First-principles data

We ran DFT-r2SCAN on Li3Ir2H9 (space group No. 194) and found that its shortest Ir–H bond length is 1.60 Å and its shortest Li–H bond length is 2.18 Å.
We ran DFT-r2SCAN on VW4Mo (space group P-3m1) and found that its dNN(W–W) is 2.69 Å, its shortest V–Mo bond length is 2.71 Å and its shortest V–W bond length is 2.71 Å.